First-principles data

crystal & symmetry & method & result \\
\hline
Sr2GeSiN4 & I-4 & PET-OMAD-S+D3(BJ) (machine-learned potential) & cell volume V 211.4 Å³; number of atoms in the cell 16; volume per atom 13.22 Å³ \\
InGaS3 & R3m & BEEF-vdW & cell volume V (hexagonal axes) 336.9 Å³; number of atoms in the cell 15 \\
In2GeTe4 & I-4m2 & PET-OMat-S (machine-learned potential) & cell volume V (Z = 2) 442.4 Å³ \\
Nb7V8AsO32 & P1 & r²SCAN+U & cell volume V (48 atoms) 514.6 Å³; volume per atom 10.72 Å³ \\